DFT results

Zr$_{6}$MoHfO$_{16}$ (I222) was studied in DFT (PBEsol) (remark: another spin order may be lower), where its magnetic moment per formula unit equals 2.00 μB.
Within r2SCAN+rVV10, InHgY$_{3}$Cl$_{12}$ (Cm) is found to have a magnetic moment per formula unit of 0.00 μB.
Cs$_{2}$Be$_{2}$S$_{3}$O$_{12}$ (Imm2) was studied in r2SCAN meta-GGA, where its magnetic moment per formula unit equals 0.00 μB.
CaNaSb (Pnma) was studied in r2SCAN+rVV10, where its total spin moment per formula unit equals 0.00 μB.
Within DFT-LDA, ReWS$_{4}$ (P$\bar{6}$m2) is found to have a total spin moment of 0.28 μB per formula unit.
Ti$_{3}$GeO$_{8}$ (P2/m) was studied in HSEsol, where its magnetic moment equals 0.00 μB per formula unit.
Within r2SCAN meta-GGA, TiNiAu (I4mm) is found to have a magnetic moment per formula unit of 0.00 μB.
Within r2SCAN meta-GGA, Pt$_{2}$FeCr (P4/mmm) is found to have a net magnetic moment of 0.00 μB/formula unit.
Within r2SCAN meta-GGA, Mn$_{4}$YP$_{2}$ (P4$_{2}$/mnm) is found to have a magnetic moment per formula unit of 0.00 μB.
In$_{4}$Ni$_{4}$Ru$_{3}$FeMn$_{4}$ (P$\bar{4}$3m) was studied in BEEF-vdW (remark: another spin order may be lower), where its net magnetic moment equals 17.28 μB/formula unit.
Co$_{2}$Sc$_{3}$Si$_{3}$ (Cmcm) was studied in r2SCAN meta-GGA (remark: the magnetic order is undecided), where its magnetic moment per formula unit equals 0.00 μB.
Within DFT-LDA, AgPdPtCo (Pmmm) (remark: another spin order may be lower) is found to have a total spin moment of 2.55 μB per formula unit.